aluminium nitride, Ti_Al-C_N complex; HSE06 (remark: shallow levels aren't counted); lowest stable charge state -1 e
AlMoHf (Imma); r²SCAN; imaginary part of the dielectric constant due to interband transitions at 0.5 eV 62; imaginary part of the dielectric constant due to interband transitions at 0.75 eV 40; imaginary part of the dielectric constant due to interband transitions at 1 eV 41; imaginary part of the dielectric constant due to interband transitions at 1.25 eV 42; imaginary part of the dielectric constant due to interband transitions at 1.5 eV 32; imaginary part of the dielectric constant due to interband transitions at 2 eV 23
Sn2AuCa (Cmcm); r²SCAN; plasma frequency 4.60 eV; vF,rms 8.48 ×10⁵ m/s; interconnect figure of merit ρλ 20.8 ×10⁻¹⁶ Ω m²; ħω_p,min 3.83 eV; maximum plasma energy ħω_p 5.19 eV; ρλ product along the best axis 16.5 ×10⁻¹⁶ Ω m²
La10Ga3Bi3 (P-62m); r²SCAN; L* (CIELAB colour) 74; color coordinate a* 1; CIELAB b* 4; C* (CIELAB color) 4
AlAu4MgSc2 (R-3m); r²SCAN; average imaginary part of the interband relative permittivity (800–2500 nm) 41
BeH2Br2 (C2/c); r2SCAN+rVV10; hull distance 19 meV/atom; cohesive energy 2.97 eV per atom; ρ 3.08 g/cm^3
CaPtH4 (Immm), (100) surface, 11.6 Å film; HSE06; calculated band gap 2.28 eV
C8H2I3NO4Pb (P31); r2SCAN+rVV10; hull distance 302 meV/atom; cohesive energy 5.07 eV per atom; ρ 4.17 g/cm^3; SOC-corrected formation energy -0.312 eV per atom
dysprosium sesquioxide (Ia-3), Cr_i center; DD-RSH-CAM (remark: further charges may be stable); zero-phonon line for hole capture in charge state +2 3.99 eV; Franck–Condon relaxation energy on hole trapping by the +2 charge state 2.10 eV; ⟨ħω⟩ (h⁺ capture, initial q = +2) 52 meV; lower limit of the Huang-Rhys parameter for hole capture at q = +2 40.8; classical barrier for nonradiative hole capture in charge state +2 0.43 eV; Eem (radiative h⁺ capture, initial charge +2) 1.89 eV
Pt5HfMg4 (P4/mmm); r²SCAN; mean net atomic charge of Mg from Bader analysis 1.63 e; mean net atomic charge of Hf from Bader analysis 1.88 e; mean net atomic charge of Pt from Bader analysis -1.68 e
PbPd2Li (Fm-3m); r²SCAN; imaginary part of the dielectric constant due to interband transitions at 0.5 eV 84; imaginary part of the dielectric constant due to interband transitions at 0.75 eV 23; imaginary part of the dielectric constant due to interband transitions at 1 eV 8.6; imaginary part of the dielectric constant due to interband transitions at 1.25 eV 4.5; imaginary part of the dielectric constant due to interband transitions at 1.5 eV 3.4; imaginary part of the dielectric constant due to interband transitions at 2 eV 4.6
K2Cr(CO3)(PO4) (P21/m); r2SCAN+U; splitting between the top valence band and the next same-spin band 0.12 eV